Crystal  Symmetry  System  Method  Remark  Result
BiInTeO6  P-31c, #163  -  r²SCAN + spin-orbit coupling  -  valence-band spin splitting Δ_v 0.00 meV; VB spin-splitting coefficient α 0.00 eV Å; conduction-band spin splitting 0.00 meV; CB spin-splitting coefficient α 0.00 eV Å
Na2UF8  I4/mmm, #139  -  r²SCAN  -  shear modulus 12 GPa; modulus of elasticity 32 GPa
Zr2Te  P63/mmc  (0001) surface  r²SCAN  -  work function 4.79 eV
PbVO3Cl  Pnma, #62  -  vdW-DF3-opt2  -  ΔE_f -2.06 eV/atom
4H-GeC  P63mc  -  HSE  -  volume 11.8 Å3/atom
α-TaO(PO4)  -  at 600 K  r²SCAN  -  ω at 50% κ_ph accumulation (100 nm grains) 107 cm^-1; ω at 90% κ_ph accumulation (100 nm grains) 757 cm^-1
AgAlP2S6  Fdd2, #43  -  r²SCAN  without LO-TO splitting  maximum zone-center phonon frequency (no LO-TO splitting) 615 cm^-1
Sc3Te4  R3m  -  r²SCAN+rVV10  metallic, and in good metals electrons carry most of the heat  B/G 1.92; longitudinal acoustic velocity 3.31 km/s; transverse elastic wave velocity v_t 1.84 km/s; mean sound velocity v_m 2.04 km/s; Debye temperature θ_D 199 K; minimal lattice thermal conductivity (k_min) 0.41 W/mK
Rb2TiI4Cl2  C2/m, #12  -  r²SCAN+rVV10  -  energy above the convex hull 26 meV atom⁻¹; cohesive energy E_c 3.21 eV/atom; ρ 4.20 g/cc; ΔE_f with SOC -1.535 eV/atom
Y3ScS6  R-3, #148  -  r²SCAN  -  ΔE_f -2.34 eV/atom
CeRuSi3  I4mm, #107  -  r²SCAN  -  plasma frequency ω_p 2.17 eV; rms electron group velocity at E_F 1.99 ×10⁵ m/s; λ × ρ_0 25.5 ×10⁻¹⁶ Ω m²; plasma frequency along the direction where it is lowest 2.07 eV; maximum plasma energy ħω_p 2.36 eV; best-axis ρλ 24.8 ×10⁻¹⁶ Ω m²
α-SnO  P4/nmm, #129  missing O atom neighboring a missing Sn atom  HSE  -  magnetic moment (q = 0) 0 μ_B
SnVO4  I41md, #109  (100) slab, on: cation  r²SCAN+U  -  E_ad of NH3 on a metal(loid) cation -1.32 eV
Sn2PtS5Se  Cm, #8  freestanding sheet, 2 layers  PET-MAD-S 1.6+D3(BJ) (machine-learned potential)  -  cleaving energy 0.36 J m-2
Li2TcI6  P-31m  -  r²SCAN  -  volume 32.3 Å3/atom
Sr2Pt2Zn15  R-3m, #166  -  r²SCAN  -  DOS at the Fermi level 0.26 per eV per atom
GdCuOSe  P4/nmm, #129  -  SevenNet-0 (machine-learned potential)  -  K_0 84 GPa
PtSbSe  Pmn21, #31  -  r²SCAN  -  shear modulus 31.5 GPa; modulus of elasticity 86.1 GPa; Poisson's ratio (μ) 0.37; ρ 9.69 g/cc; bulk modulus −V(∂P/∂V) 107 GPa; elastic anisotropy (universal index) 0.30
FeIr2Pt  P2/m, #10  -  r²SCAN  -  ΔE_f -0.13 eV/atom
Fe3Pd4Ni  I4/mmm  -  EAM (force field)  -  volume 13.3 Å3/atom
κ-AlF3  -  (310) slab, AlF3-terminated, with 2 F beneath  r²SCAN  -  specific surface energy 1.39 J m-2
Si51H49 glass (1.882 g/cc)  -  -  r²SCAN with HSE06's shift  a learned potential made the glass; this method failed a lab check: refractive index  refractive index at 633 nm 2.979
Ga2TeSe2  I41md  N on Se's site, in the growth that favours it most  r²SCAN+rVV10 with HSE06 band edges  further charges may be stable  formation energy (E_F = E_g/2) 1.61 eV
Cr2PdTe6  P-31m, #162  at 4 GPa  GGA-PBEsol  -  DOS near E_F (about ±0.2 eV) 0.418 states/eV per atom; spin polarization near the Fermi level 37.40 %; maximum spin magnetic moment on a single atom 2.557 μ_B; MCA energy (positive for easy-axis anisotropy) -0.131 meV atom⁻¹; volumetric magnetocrystalline anisotropy K_mc (positive for easy axis, negative for easy plane) -0.925 MJ/m³; orbital magnetic moment of the most magnetic element 0.017 μ_B
BaCuZn3  Cmcm, #63  -  r²SCAN  -  ρλ figure of merit along the worst transport axis 15.2 ×10⁻¹⁶ Ω m²
CsAgAlF6  Pnma  -  r²SCAN  -  EFG tensor eigenvalue V_zz for Cs -4.06 ×10²¹ V/m²; cesium electric field gradient (EFG) asymmetry parameter 0.03; abs(C_Q) for Cs 0.337 MHz; max. NQR freq. (Cs) 0.072 MHz; EFG tensor eigenvalue V_zz for Ag 24.8 ×10²¹ V/m²; silver electric field gradient (EFG) asymmetry parameter 0.07
MnRu  P4/mmm, #123  -  LDA  -  DOS near E_F (about ±0.4 eV) 1.254 states/eV per atom; maximum spin magnetic moment on a single atom 1.212 μ_B
O60In40 glass  -  Fe incorporated on the In site  HSE  this method missed its lab check; a learned potential made the glass; often inside a band  trap level σ over sites (vertical transition 0 → +1, energies from E_v) 0.17 eV
LiAlP2S6  C2/c  -  HSE  -  calculated minimum direct band gap 3.85 eV; calculated E_g (with SOC) 3.68 eV
yavapaiite-type BaSnP2O8  -  -  GGA-PBEsol  -  wavenumber of the lowest-lying optical phonon at the Brillouin zone centre (negative if imaginary) 36.38 cm^-1
double perovskite Cs2KBiF6  -  -  HSE06 with spin-orbit coupling where it matters, averaged at 300 K  -  average effective mass of holes with the HSE06 hybrid functional 3.33 m₀
Sr3Au8  Immm, #71  -  r²SCAN  -  Au–Au nearest-neighbor distance 2.69 Å; nearest-neighbour bond length d(Sr–Au) 3.28 Å